{"formula": "rock-salt indium(II) selenide", "sg": "Fm-3m", "xc": "DFT-LDA", "unit cell volume (8 atoms) [Å³]": 191.3, "volume per atom [Å³]": 23.92}
{"formula": "HfZrSn2S8", "sg": "C222", "xc": "DFT (r2SCAN)", "cell volume V [Å³]": 614.6, "number of atoms in the cell": 24, "volume per atom [Å³]": 25.61}
{"formula": "rhombohedral Rb1 Te2 Y1", "sg": "R-3m", "xc": "PET-OMat-S (machine-learned potential)", "cell volume V (hexagonal axes) [Å³]": 456.1, "number of atoms in the cell": 12}
{"formula": "Ga2ZrO3", "sg": "P21/c", "xc": "DFT (r2SCAN)", "unit-cell volume (Z = 4) [Å³]": 337.4, "volume per atom [Å³]": 14.06}
{"formula": "trigonal N1 Pb1 Sc1 Ti1", "sg": "P-3m1", "xc": "SCAN+rVV10", "volume of the unit cell [Å³]": 128.5, "number of formula units Z": 2}
{"formula": "monoclinic nickel monosilicide", "sg": "C2/m", "xc": "DFT (PBEsol)", "unit cell volume (Z = 4) [Å³]": 94.75}
{"formula": "cubic Cs1 Pa1 Se3", "sg": "Pm-3m", "xc": "r2SCAN+rVV10", "volume of the conventional unit cell [Å³]": 165.9, "number of atoms in the cell": 5}
{"formula": "Y2ScAlN4", "sg": "C2/m", "xc": "PET-MAD-S 1.6 (machine-learned potential)", "conventional cell volume [Å³]": 196.1, "number of atoms in the cell": 16, "volume per atom [Å³]": 12.26}
{"formula": "Ba3PdAl10O20", "sg": "C2/m", "xc": "DFT (r2SCAN)", "cell volume [Å³]": 845.9, "number of formula units Z": 2}
{"formula": "MgAgZnAl", "sg": "F-43m", "xc": "DFT (r2SCAN)", "conventional cell volume (Z = 4) [Å³]": 264.2, "volume per atom [Å³]": 16.51}
{"formula": "tetragonal Ga1 Na1 Se2", "sg": "I4/mcm", "xc": "r2SCAN+rVV10", "unit-cell volume [Å³]": 361.6, "number of formula units Z": 4}
{"formula": "tetragonal C2 Ge3 Si5", "sg": "I-4m2", "xc": "GFN1-xTB (tight binding)", "unit cell volume [Å³]": 349.9, "number of formula units Z": 2}